Computed values

r²SCAN shifted to the HSE06 gap gives K2PaTaO6 (P4mm) an onset of direct absorption at 1 per μm of 5.30 eV, a calculated onset above band gap of 0.36 eV, an onset of direct absorption at 10 per μm of 5.45 eV, a direct absorption at 589 nm of 0.00 per μm and an efficiency of an ideal solar cell 0.5 μm thick by direct absorption of 0.0 %.

optB88-vdW gives the (10-10) Zr6CuTe2 surface (P-62m) (thickness t = 13.1 Å) a density of states within about 0.2 eV of the Fermi level of 1.204 states/eV per atom.

r²SCAN+rVV10 with HSE06 band edges predicts that WSe2 monolayer on a VS2 electrode (remark: this method failed a lab check: a barrier's change between two contacts, against spectra) has an electron barrier of 1.746 eV and a hole barrier of 0.003 eV.

r²SCAN+rVV10 predicts that cubic PdAs2(100) deposited on cubic Ti2C(100) has a work of separation of 2.72 J/m², a shortest distance across of 2.09 Å and a contact potential of 0.972 eV.

HISS predicts that FeCo3Pt2 (P2/m) (remark: doubtful: it relaxed to a cell whose proportions differ from the given one's by over 8%) has a volume of 13.8 Å³ per atom.

r²SCAN predicts that MnRh3Pt (P21/m) has a sizes of spin moments (with spin-orbit coupling, Mn) of 3.76 μB.

PBEsol+U+D3(BJ) predicts that a (11-20) film of GdPtP (thickness ≈ 10 Å, La substituted for the outermost Gd) has a net moment of 1.42 μB per atom.

r²SCAN predicts that ScInS2 (P63/mmc) has a net moment of 0.00 μB per atom.

PET-MAD, by heating in classical dynamics predicts that Pt2Ge3 (Pnma) (temperature: 1200) has a temperature of its mean structure's first change of symmetry in dynamics under a universal potential of 112 K.

r²SCAN predicts that an indium-for-silicon substitution (site 1 of 6) in SnSi6C4Ge3 (P1) (1 out of 18) has a lattice constant a of 3.498 Å, a lattice constant b of 3.498 Å, a lattice constant c of 20.72 Å, a mean distance from the doped site to its 3 nearest neighbours of 2.378 Å and a change in volume per atom of 1.608 %.

GGA-PBEsol gives Mn2CoZn (P4mm) (remark: doubtful) a density of states within about 0.2 eV of the Fermi level of 0.935 states/eV per atom, a mean Fermi velocity of 1.466 10⁵ m/s, a spin polarisation near the Fermi level of 62.94 % and a largest spin moment on one atom of 2.224 μB.

HSE predicts that Mg2Zn3CdS2Se4 (P1) has a calculated smallest direct gap of 2.854 eV.

r²SCAN+rVV10 predicts that CaB2GeO6 (R-3) has a volume of 9.9 Å³ per atom.

r²SCAN+rVV10 gives K2AcUS4 (P2/m) an effective density of valence states at 300 K of 1.5e+20 per cm³, a distance to the next valence band of its spin of 0.08 eV and a distance to the valence top of the other spin of 2.75 eV.

HSE06+BSE predicts that rock-salt CaO (Fm-3m) (-2% biaxial strain in the (110) plane) has a binding energy of the lowest direct exciton of 0.465 eV, an energy of the lowest bright exciton of 5.053 eV and a refractive index at 589 nm with excitons of 2.026. In experiments on unstrained CaO (Fm-3m), the refractive index is 1.838 (free lime in clinker).

r²SCAN predicts that Mg2HgZnS4 (P3m1) has a lowest optical phonon at the zone centre (negative if imaginary) of 28.56 cm⁻¹, a mean electronic relative permittivity of 5.056 and a long-wavelength refractive index (mean over directions) of 2.248.

GGA-PBEsol predicts that HfPt2Se4Te2 (P-3m1) (remark: doubtful: it includes the strain energy of another functional's geometry) has an energy of formation of -0.65 eV per atom.

HSE gives tetragonal double perovskite Sr2CdWO6 (I4/m) a calculated band gap of 4.64 eV.

r²SCAN + SOC gives holes in La3SiN4F (Pnma) a highest power factor over relaxation time (300 K) of 14 ×10¹⁰ W/(m K² s), a highest power factor over relaxation time (600 K) of 22 ×10¹⁰ W/(m K² s) and a highest power factor over relaxation time (900 K) of 24 ×10¹⁰ W/(m K² s).

r²SCAN gives LaCuMgSe3 (P21/m) a bulk over shear modulus of 1.88, a longitudinal sound speed of 4.23 km/s, a transverse sound speed of 2.36 km/s, a mean sound speed of 2.63 km/s, a Debye temperature of 275 K and a minimum lattice thermal conductivity of 0.62 W/(m K).

r²SCAN+U and HSE06 predicts that CoTa2O6 (P42/mnm) has a static permittivity of 30.6. Experimentally, CoTa2O6 (P42/mnm) has a static permittivity of 29 (ceramic, at microwave frequency).

r²SCAN+rVV10 gives PdTeI2 (P-1) a bulk modulus of 21 GPa.

r²SCAN+rVV10 predicts that Na2MnPa2Se6 (C2/m) has an electron mass (at 2° from a) of 3.1 m_e, an electron mass (along b) of 4.2 m_e and an electron mass (at 2° from the normal to the ab plane) of 11 m_e.

r²SCAN predicts that BaCaSn (P4/nmm) has a volume of 39.0 Å³ per atom.

r²SCAN with HSE06 band edges predicts that Sr on Ga's site in wurtzite GaN (P63mc) (remark: further charges may be stable) has a transition level above valence band (0/-1) of 0.92 eV and a transition level below conduction band (0/-1) of 2.28 eV.

r²SCAN predicts that Mg4Bi2O (I4/mmm) (remark: doubtful: the gap is so narrow that the bands may be inverted) has a hole mass (harmonic mean over directions) of 0.278 m_e.

r²SCAN gives SrCa8Ag6 (R-3) a states at the Fermi level of 0.88 per eV per atom.

r²SCAN predicts that the (100) V5W3 surface (Cmmm) (outermost layer VW3, subsurface 4 V) has a work function of 4.90 eV.

HSE predicts that La on Hf's site next to interstitial Li in monoclinic HfO2 (P21/c) (remark: the host may rearrange around La_Hf(+1)) has a binding energy (positive if they attract) (La_Hf(+1) + Li_i(+1) → La_Hf–Li_i(+2)) of 0.06 eV.

HSE12s+SOC predicts that Sc3RuGa2Al3 (P-62m) has a density of states within about 0.2 eV of the Fermi level of 0.383 states/eV per atom.

rVV10 gives K3Ga3S3Te2Se (P31m) a lowest optical phonon at the zone centre (negative if imaginary) of -98.48 cm⁻¹.

rVV10 gives a sheet of MoTe2 (P-6m2) (1 ML) a cleavage energy of 0.31 J/m².